Calculated properties

Within r2SCAN+rVV10, triclinic C₁₈H₂₀CoN₄O₆ (No. 2) is found to have a heat of formation of -0.4 eV atom⁻¹.
orthorhombic SrPtNi intermetallic (No. 74) was studied in hybrid DFT (HSE06), where its lowest optical-branch frequency at the BZ center (negative for an imaginary mode) equals 83.13 cm-1.
Within hybrid DFT (HSE06), orthorhombic C₃H₃Cu₃I₃N₃ (No. 62) is found to have a calculated band gap of 2.0 eV.
NaPtO6I (P312) was studied in HSE06+BSE, where its energy of the first bright exciton equals 2.538 eV.
La9YSn2 (P4/mmm) was studied in DFT (r2SCAN), where its calculated band gap equals 0.0 eV.
Within r2SCAN with HSE06 band edges, V_Cu in monoclinic Cu1 Ga1 S1 Te1 (No. 9) (growth conditions most conducive to defect formation) is found to have an E_form (E_F at midgap) of -0.20 eV.
Within r2SCAN+U, Fe2(OH)3Cl (P21/c) is found to have an EFG V_zz (Cl) of 1.87 ×10²¹ V/m², a η_Q(Cl) of 0.18, a magnitude of the Cl quadrupole coupling constant of 3.69 MHz and a highest zero-field quadrupole resonance frequency of the Cl nuclei of 1.86 MHz.
PdAsSe3 (P21/m) was studied in r2SCAN+rVV10, where its EFG V_zz (As) equals -6.24 ×10²¹ V/m², its η_Q(As) equals 0.12, its magnitude of the As quadrupole coupling constant equals 46.9 MHz and its highest zero-field quadrupole resonance frequency of the As nuclei equals 23.5 MHz.